Simulation summary

We ran DFT (r2SCAN) on CsPbI2Br perovskite in P4/mmm, #123 and found that its unit-cell volume (Z = 1) is 240.2 Å³.
When Ga5P2As3 in I-4m2, #119 is calculated with GFN1-xTB (tight binding), the volume of the unit cell is 467.4 Å³ and the number of formula units Z is 2.
When TaNbW2 in Pm is calculated with PET-OMAD-S (machine-learned potential), the unit cell volume is 66.14 Å³, the number of atoms in the cell is 4 and the volume per atom is 16.54 Å³.
When Ba3SrY2Sb2O12 in R3, #146 is calculated with DFT (r2SCAN), the unit cell volume (hexagonal axes) is 886.8 Å³ and the number of formula units Z is 3.
We ran DFT (r2SCAN) on RuO3 in R-3c and found that its volume of the conventional unit cell (hexagonal axes) is 262.8 Å³ and its number of formula units Z is 6.
We ran PET-OMAD-S+D3(BJ) (machine-learned potential) on Sc2GaAlN4 in P4/mmm, #123 and found that its unit-cell volume is 79.55 Å³ and its number of formula units Z is 1.
We ran r2SCAN-L on YAgCuSi2 in I-4m2 and found that its conventional cell volume is 171.3 Å³, its number of formula units Z is 2 and its volume per atom is 17.13 Å³.
We ran r2SCAN+rVV10 on MgCdTe2 in P-4m2, #115 and found that its unit cell volume is 135.9 Å³, its number of formula units Z is 1 and its volume per atom is 33.97 Å³.
When magnesium imide in P3m1, #156 is calculated with DFT (r2SCAN), the cell volume is 55.74 Å³ and the number of atoms in the cell is 6.
When double perovskite Ca2FeReO6 is calculated with DFT (r2SCAN), the cell volume V (Z = 2) is 229.0 Å³.
We ran MACE-MPA-0 (machine-learned potential) on Cd7S5Se2 in C2/m, #12 and found that its unit cell volume (28 atoms) is 607.5 Å³.
We ran DFT (PBEsol) on ZrSi2O6 in C222, #21 and found that its volume of the conventional unit cell (18 atoms) is 309.3 Å³.
We ran r2SCAN+U on CuCrTiO4 in C2/m, #12 and found that its unit cell volume (Z = 20) is 1676 Å³.
We ran DFT (r2SCAN) on NaLiCuOF2 in P-1 and found that its conventional cell volume is 731.5 Å³ and its number of formula units Z is 12.
When FeCo2Ni in I4/mmm is calculated with BLYP, the unit cell volume is 92.94 Å³ and the number of formula units Z is 2.
We ran DFT (LDA) on sodium monosulfide in P63/mmc, #194 and found that its cell volume V (Z = 2) is 113.4 Å³.